First-principles data

We ran hybrid DFT (HSE06) on Ag2Se3 in Immm and found that its unit-cell volume (Z = 2) is 226.4 Å³.